Calculations on Na$_2$TeO$_4$ (Pbcn, No. 60) with r²SCAN yield a field gradient Vzz (Te) of 12.1 ×10²¹ V/m² and a field gradient's asymmetry (Te) of 0.76.
With r2SCAN+rVV10, we obtain for Mo2Te3Se (Pm) a field gradient Vzz (Se) of -9.27 ×10²¹ V/m² and a field gradient's asymmetry (Se) of 0.09.
Calculations on CuAgGeSe$_3$ (Cc, No. 9) with r²SCAN yield a field gradient Vzz (Ge) of -6.94 ×10²¹ V/m², a field gradient's asymmetry (Ge) of 0.79, a quadrupole coupling size (Ge) of 32.9 MHz and a highest NQR line (Ge) of 5.20 MHz.
With r2SCAN+U, we obtain for Pd$_2$CuAgF$_8$ (C2/m, No. 12) a field gradient Vzz (Ag) of 3.89 ×10²¹ V/m², a field gradient's asymmetry (Ag) of 0.29, a field gradient Vzz (Cu) of 26.9 ×10²¹ V/m², a field gradient's asymmetry (Cu) of 0.15, a quadrupole coupling size (Cu) of 143 MHz and a highest NQR line (Cu) of 71.9 MHz.
Calculations on C$_{24}$H$_{21}$F$_2$NO$_3$ (P1, No. 1) with r2SCAN+rVV10 yield a field gradient Vzz (N) of -6.36 ×10²¹ V/m², a field gradient's asymmetry (N) of 0.49, a quadrupole coupling size (N) of 3.14 MHz and a highest NQR line (N) of 2.74 MHz.
Calculations on Ba$_6$N$_3$I$_2$Cl (P$\bar{3}$m1, No. 164) with r2SCAN+rVV10 yield a field gradient Vzz (I) of 14.2 ×10²¹ V/m², a field gradient's asymmetry (I) of 0.00, a quadrupole coupling size (I) of 237 MHz, a highest NQR line (I) of 71.0 MHz, a field gradient Vzz (Cl) of 0.80 ×10²¹ V/m² and a field gradient's asymmetry (Cl) of 0.00.
With r2SCAN+rVV10, we obtain for TcHgO$_4$F (C2/m, No. 12) a field gradient Vzz (Tc) of 3.25 ×10²¹ V/m², a quadrupole coupling size (Tc) of 10.2 MHz, a highest NQR line (Tc) of 1.68 MHz, a field gradient Vzz (F) of 10.9 ×10²¹ V/m² and a field gradient's asymmetry (F) of 0.71.
With r²SCAN, we obtain for ZnRh$_3$C (Pm$\bar{3}$m, No. 221) a field gradient Vzz (Rh) of -0.33 ×10²¹ V/m², a field gradient's asymmetry (Rh) of 0.00, a field gradient Vzz (Zn) of 0.00 ×10²¹ V/m² and a field gradient Vzz (C) of 0.00 ×10²¹ V/m².
Calculations on SrCsAsCl$_6$ (P312, No. 149) with r2SCAN+rVV10 yield a field gradient Vzz (Cs) of -3.84 ×10²¹ V/m², a field gradient's asymmetry (Cs) of 0.00, a quadrupole coupling size (Cs) of 0.319 MHz, a highest NQR line (Cs) of 0.068 MHz, a field gradient Vzz (Sr) of 3.48 ×10²¹ V/m² and a field gradient's asymmetry (Sr) of 0.00.
With r²SCAN, we obtain for Al$_4$Au$_3$MgY$_2$ (P$\bar{4}$m2, No. 115) a field gradient Vzz (Y) of 5.20 ×10²¹ V/m², a field gradient's asymmetry (Y) of 0.35, a field gradient Vzz (Mg) of -0.81 ×10²¹ V/m², a field gradient's asymmetry (Mg) of 0.00, a quadrupole coupling size (Mg) of 3.92 MHz and a highest NQR line (Mg) of 1.18 MHz.
With r²SCAN, we obtain for Ru$_2$YSrSi$_2$ (P4mm, No. 99) a field gradient Vzz (Ru) of 8.34 ×10²¹ V/m², a field gradient's asymmetry (Ru) of 0.20, a quadrupole coupling size (Ru) of 92.8 MHz and a highest NQR line (Ru) of 27.6 MHz.
With r2SCAN+rVV10, we obtain for Bi$_4$Sc$_5$Te (I4/m, No. 87) a field gradient Vzz (Bi) of -1.63 ×10²¹ V/m², a field gradient's asymmetry (Bi) of 0.06, a quadrupole coupling size (Bi) of 16.6 MHz, a highest NQR line (Bi) of 2.76 MHz, a field gradient Vzz (Te) of -0.06 ×10²¹ V/m² and a field gradient's asymmetry (Te) of 0.00.
With r²SCAN, we obtain for Ag$_2$GeF$_7$ (C2/c, No. 15) a field gradient Vzz (Ag) of 9.47 ×10²¹ V/m², a field gradient's asymmetry (Ag) of 0.26, a field gradient Vzz (Ge) of 1.16 ×10²¹ V/m², a field gradient's asymmetry (Ge) of 0.24, a quadrupole coupling size (Ge) of 5.50 MHz and a highest NQR line (Ge) of 0.913 MHz.
Calculations on Sc3Pd2Ge4 (C2/m) with r²SCAN yield a field gradient Vzz (Pd) of 1.63 ×10²¹ V/m², a field gradient's asymmetry (Pd) of 0.76, a quadrupole coupling size (Pd) of 26.0 MHz and a highest NQR line (Pd) of 7.16 MHz.
With r²SCAN, we obtain for YBaGe$_4$N$_7$ (P6$_3$mc, No. 186) a field gradient Vzz (Ba) of 0.23 ×10²¹ V/m², a field gradient's asymmetry (Ba) of 0.00, a quadrupole coupling size (Ba) of 1.30 MHz, a highest NQR line (Ba) of 0.650 MHz, a field gradient Vzz (Y) of -1.09 ×10²¹ V/m² and a field gradient's asymmetry (Y) of 0.00.
With r2SCAN+rVV10, we obtain for CrO$_3$ (Ama2, No. 40) a field gradient Vzz (Cr) of -3.10 ×10²¹ V/m², a field gradient's asymmetry (Cr) of 0.02, a quadrupole coupling size (Cr) of 11.2 MHz and a highest NQR line (Cr) of 5.62 MHz.